Calculated properties

Task: estimate the r2SCAN+rVV10 result for Ag5 Te6 in C2/m.
Answer: unit cell volume 569.1 Å³ and number of formula units Z 2